Calculated properties

MACE-MPA-0 (machine-learned potential) predicts that Sn3Ge5S8 in Cm (Cm order with 12% unlike pairs) has an energy measured from that of the Cm ordering with an unlike-pair fraction of 25% of -1.150 meV per atom.